DFT results

According to DFT-r2SCAN, Mg2HgS3 in Fdd2 has a unit cell volume of 2274 Å³ and a number of atoms in the cell of 96. According to PET-OMat-S+D3(BJ) (machine-learned potential), yttrium lanthanum chloride (YLaCl6) in P-6 has a cell volume (Z = 1) of 197.1 Å³ and a volume per atom of 24.63 Å³. At the DFT-r2SCAN level, Ba7Mg intermetallic in Fm-3m shows a volume of the conventional unit cell of 1905 Å³ and a number of atoms in the cell of 32. At the r2SCAN+D3(BJ) level, magnesium lead selenide (Mg3PbSe4) in I-42m shows a cell volume of 460.5 Å³ and a number of atoms in the cell of 16. At the DFT-r2SCAN level, FeGa2Al in P63/mmc shows a unit cell volume (8 atoms) of 114.6 Å³. According to r2SCAN+rVV10, potassium scandium indium sulfide (KSc2InS4) in P2/m has a volume of the conventional unit cell (8 atoms) of 179.7 Å³. At the r2SCAN+rVV10 level, C6H15AgF6N3P in P-1 shows a unit cell volume (Z = 2) of 543.4 Å³. At the DFT-r2SCAN level, U2CoAl4Ge2 in I4/mmm shows a cell volume (Z = 2) of 338.2 Å³. According to SevenNet-0 (machine-learned potential), cerium iridium oxide (Ce6IrO12) in R-3 has a cell volume (hexagonal axes) of 842.2 Å³ and a number of atoms in the cell of 57. At the DFT-HSE06 level, thallium tantalum oxide (Tl2Ta4O11) in C2/c shows a unit cell volume of 860.9 Å³, a number of atoms in the cell of 68 and a volume per atom of 12.66 Å³. At the r2SCAN+rVV10 level, zirconium nickel arsenide (Zr2NiAs) in P21/m shows a cell volume V of 139.9 Å³, a number of atoms in the cell of 8 and a volume per atom of 17.49 Å³. At the HSE03 level, ScNi4Ga intermetallic in Cmmm shows a cell volume V (Z = 2) of 157.3 Å³. According to DFT-HSE06, NiCoGe2Si2 in R3m has a volume of the unit cell (hexagonal axes, Z = 3) of 245.5 Å³. According to DFT-PBEsol, Ta8MnMo intermetallic in P-1 has a unit-cell volume (Z = 1) of 166.7 Å³. At the DFT-r2SCAN level, Sc3B2C3 in Cmmm shows a cell volume V of 183.0 Å³ and a number of formula units Z of 2. According to EAM (force field), MoNi8 intermetallic in I4/mmm has a conventional cell volume of 202.8 Å³, a number of atoms in the cell of 18 and a volume per atom of 11.27 Å³.